According to r2SCAN+rVV10, ScSbF6 (space group Pc, no. 7) has a magnetic moment of 0.00 μB per formula unit.
According to r2SCAN+U, Sr2CoPdO4 (space group P4/mmm) has a total magnetic moment per formula unit of 0.00 μB.
According to r2SCANh, K2YScO4 (space group C2/m, no. 12) has a net magnetisation of 0.00 μB per formula unit.
According to r2SCAN+rVV10, Ga8Ge (space group Fmmm, no. 69) has a net magnetic moment of 0.00 μB per formula unit.
According to PBEsol, SrIn (space group Pm-3m) has a total magnetic moment per formula unit of 0.00 μB.
According to r²SCAN, Li7Ir6In3 (space group R-3m, no. 166) has a net magnetic moment of 0.00 μB/formula unit.
At the r²SCAN level, Ca2Al7 (space group C2/m) shows a net magnetic moment of 0.00 μB per formula unit.
At the r2SCAN+U level, double perovskite barium zinc tungstate shows a net magnetic moment of 0.00 μB per formula unit.